formula	symmetry	method	K$_0$ [GPa]
tetragonal Al$_4$As$_3$InP$_2$	I$\bar{4}$m2	SevenNet-0 (machine-learned potential)	72
orthorhombic CaS$_4$Sc$_2$	Pnma	DFT-r2SCAN	77
cubic HfWZn$_4$	F$\bar{4}$3m	DFT-r2SCAN	161
monoclinic As$_3$SbSi$_2$Zn$_2$	C2	DFT-PBEsol	69